DFT results

At the PBEsol+DMFT level, BaPd2Ga [R-3m] shows an electronic heat capacity coefficient γ of 4.492 mJ/(mol K²).
At the PBEsol+DMFT level, Co1 Hf1 Pt1 Zr1 [F-43m, cubic] shows an electronic heat capacity coefficient γ of 16.356 mJ/(mol K²).